InGa3AsBi3 (Amm2) by HSE06 hybrid DFT => theoretical VBM–CBM gap 0.00 eV
AgHgRhF6 (P-31c) by r2SCAN meta-GGA => heat of formation -1.60 eV per atom
ordered Sn0.25Ge0.5Si0.25 (I-42d), free carriers (electrons) by HSE06 with spin–orbit coupling => thermopower at 900 K for a doping level of 1e+18 cm⁻³ -611 μV K⁻¹, thermopower at 900 K for a doping level of 1e+19 cm⁻³ -462 μV K⁻¹, thermopower at 900 K for a doping level of 1e+20 cm⁻³ -271 μV K⁻¹, thermopower at 900 K for a doping level of 1e+21 cm⁻³ -116 μV K⁻¹
Ag3(SO4)F (P-43m) by r2SCAN meta-GGA (remark: signs depend on the cell's orientation) => frequency-doubling coefficient d14 0.46 pm/V
BaGaAlO4 (C2) by r2SCAN meta-GGA (remark: signs depend on the cell's orientation) => r32^ion -1.77 pm/V, r43^ion -1.43 pm/V, r61^ion 0.99 pm/V, r22^ion -1.36 pm/V, r52^ion 0.75 pm/V, r41^ion 0.72 pm/V
Er2Co(SO4)2(TeO3)2 (P-1) by r²SCAN+U => mean Co spin magnetic moment including the spin polarization it induces 3 Bohr magnetons
YCuZnAl2 (I4mm) by HSE06 hybrid DFT => theoretical VBM–CBM gap 0.00 eV
Pd7Ag (Fm-3m) by PET-OMAD-S (machine-learned potential) => heat of formation 0.00 eV per atom